First-principles data

According to DFT (r2SCAN), LaAuGe2 in Cmcm has a plasma frequency ωp of 3.46 eV, an rms Fermi velocity ⟨v_F²⟩^(1/2) of 5.82 ×10⁵ m/s, an interconnect figure of merit ρλ of 26.7 ×10⁻¹⁶ Ω m², a minimum unscreened plasma frequency of 2.66 eV, a plasma frequency along the direction where it is highest of 4.20 eV and a resistivity scaling figure of merit ρλ for the best axis of 19.8 ×10⁻¹⁶ Ω m². According to DFT (r2SCAN), stishovite (SiO₂) in P4₂/mnm, tetragonal has a mean Bader atomic volume of silicon of 2.5 Å³ and a mean Bader atomic volume of oxygen of 10.4 Å³.